* Ca2CdGeO5 (Pmm2): DFT-LDA cell volume (Z = 1) 169.8 Å³
* ZrIr2Pt (P4/mmm): DFT-LDA cell volume V (4 atoms) 60.38 Å³
* SnGe4Si7 (Cm): r²SCAN unit cell volume (24 atoms) 530.1 Å³
* monoclinic V3HfO9 (Cc, #9): r2SCAN+U conventional cell volume (Z = 4) 874.1 Å³